Crystal & Space group & Theory & Result \\
\hline
beta-SnF2 & P212121 & HSE06 & calculated lowest direct bandgap 4.87 eV; calculated Eg^SOC 4.15 eV \\
Mg3Te2Se & Cc & r²SCAN+rVV10 & calculated lowest direct bandgap 2.94 eV \\